{"formula": "Pb2NiMoO6", "sg": "Fm-3m", "xc": "PET-OMat-S (machine-learned potential)", "unit cell volume [Å³]": 513.0, "number of formula units Z": 4}
{"formula": "Hf3Nb3Si2", "sg": "R32", "xc": "MACE-MPA-0 (machine-learned potential)", "cell volume V (hexagonal axes) [Å³]": 419.6, "number of atoms in the cell": 24}
{"formula": "Ta2NbP3", "sg": "P-3m1", "xc": "PET-OMat-S (machine-learned potential)", "unit-cell volume [Å³]": 97.70, "number of formula units Z": 1}
{"formula": "K2NaLuF6", "sg": "I4/m", "xc": "DFT (PBEsol)", "volume of the unit cell [Å³]": 320.9, "number of atoms in the cell": 20, "volume per atom [Å³]": 16.05}
{"formula": "GaC6", "sg": "P6/mmm", "xc": "DFT (PBE)", "conventional cell volume [Å³]": 101.4, "number of atoms in the cell": 7}
{"formula": "B2 iron rhodium", "xc": "optB88-vdW", "cell volume [Å³]": 27.00, "number of formula units Z": 1}
{"formula": "Sr4CdAg3In4", "sg": "Pm", "xc": "DFT (PBEsol)", "unit cell volume [Å³]": 323.0, "number of formula units Z": 1}
{"formula": "Hg3BeTe4", "sg": "P-43m", "xc": "r2SCAN meta-GGA", "unit cell volume (8 atoms) [Å³]": 255.4}
{"formula": "CsCl-type CaHg", "sg": "Pm-3m", "xc": "r2SCAN+rVV10", "unit cell volume (Z = 1) [Å³]": 51.84}
{"formula": "Pt3PdGe2Si2", "sg": "Pm", "xc": "DFT (PBE)", "unit cell volume (8 atoms) [Å³]": 129.7, "volume per atom [Å³]": 16.21}
{"formula": "Li4SnS3", "sg": "Pmmn", "xc": "r2SCAN meta-GGA", "unit cell volume [Å³]": 294.9, "number of atoms in the cell": 16}
{"formula": "beta-MoB", "sg": "Cmcm", "xc": "DFT-LDA", "volume of the conventional unit cell [Å³]": 80.32, "number of atoms in the cell": 8, "volume per atom [Å³]": 10.04}
{"formula": "LaGa3Al", "sg": "I4mm", "xc": "r2SCAN meta-GGA", "unit cell volume [Å³]": 207.2, "number of atoms in the cell": 10}
{"formula": "Po3TeSe8", "sg": "C2", "xc": "PET-MAD-S 1.6+D3(BJ) (machine-learned potential)", "cell volume V [Å³]": 703.5, "number of formula units Z": 2}
{"formula": "FrRbK2Cl4", "sg": "P2/m", "xc": "PET-MAD-S 1.6 (machine-learned potential)", "cell volume V (Z = 1) [Å³]": 289.4, "volume per atom [Å³]": 36.18}
{"formula": "In2AsPS6", "sg": "Imm2", "xc": "HSE06 hybrid DFT", "unit cell volume [Å³]": 535.3, "number of formula units Z": 2, "volume per atom [Å³]": 26.76}